| Compound | Symmetry | Theory | Volume of the conventional unit cell (10 atoms) [Å³] |
|---|---|---|---|
| tetragonal LaCoNiAs$_2$ | #119 | optB86b-vdW | 171.3 |